DFT results

## indium gallium aluminum antimonide In2Ga2Al3Sb7 (R3m)
DFT-PBEsol results
reflectance at 589 nm: 42.67 %
refractive index at 589 nm: 4.122
extinction coefficient at 589 nm: 1.589
refractive index at 193 nm: 0.709
extinction coefficient at 193 nm: 2.107

## ordered SnS1.5Te0.5 (P3m1)
DFT-HSE06 results
density of states within about 0.2 eV of the Fermi level: 0.139 states/eV per atom